DFT results

Q: What does DFT (PBE) give for Ti3Ag in Pm-3m?
A: The unit cell volume is 68.73 Å³ and the number of formula units Z is 1.

Q: What does r2SCAN meta-GGA give for RuCu in P-6m2?
A: The unit cell volume (Z = 1) is 25.71 Å³ and the volume per atom is 12.85 Å³.

Q: What does DFT (PBEsol) give for KNaO in Cmmm?
A: The unit cell volume (12 atoms) is 247.9 Å³.

Q: What does DFT-LDA give for C4H6Cl10Si4 in P-1?
A: The unit cell volume (Z = 1) is 385.5 Å³.

Task: estimate the r2SCAN meta-GGA result for Hf3Pt4Bi2Sb2 in I-42m.
Answer: unit cell volume 521.2 Å³ and number of formula units Z 2

Task: estimate the DFT (PBEsol) result for VGe2 in I4/mmm.
Answer: unit cell volume (Z = 2) 85.63 Å³

Q: What does LAK give for β-MgH2 in Pa-3?
A: The unit cell volume is 109.8 Å³ and the number of atoms in the cell is 12.

Task: estimate the r2SCAN meta-GGA result for SrGeN2 in P21/c.
Answer: unit cell volume 243.3 Å³ and number of atoms in the cell 16

Q: What does vdW-DF-cx give for rock-salt NaF in Fm-3m?
A: The unit cell volume is 103.0 Å³ and the number of atoms in the cell is 8.

Task: estimate the PET-OMAD-S (machine-learned potential) result for HfTaTi2N4 in I4/mmm.
Answer: unit cell volume 162.9 Å³, number of atoms in the cell 16 and volume per atom 10.18 Å³

Q: What does DFT (PBEsol) give for TiNi3Si2 in C2/m?
A: The unit cell volume is 439.4 Å³ and the number of formula units Z is 6.

Q: What does rev-vdW-DF2 give for Bi2Si3O9 in P63/m?
A: The unit cell volume is 388.1 Å³ and the number of atoms in the cell is 28.